Calculated properties

When monoclinic Zn11AuCa (C2/m) is calculated with r2SCAN, the plasma frequency ωp is 5.98 eV, the root mean square (RMS) electron velocity on the Fermi surface is 7.87 ×10⁵ m/s, the ρ0λ product is 11.7 ×10⁻¹⁶ Ω m², the smallest principal plasma frequency is 5.35 eV, the plasma frequency along the direction where it is highest is 6.71 eV and the product of resistivity and electron mean free path along the most favourable axis is 10.2 ×10⁻¹⁶ Ω m².